Calculations on Co8Fe7Hf (space group Pm-3m) (double counting: fixed, bands: r2scan, kelvin: 600) with r2SCAN+DMFT at 600 K with a fixed double counting yield a magnetic ions' share of the states at the poorer edge of the gap by DMFT, taken as 0 if there is no gap or a wide band sets it of 0.00 % and a mean lasting moment of the Fe atoms by DMFT of 2.40 μB.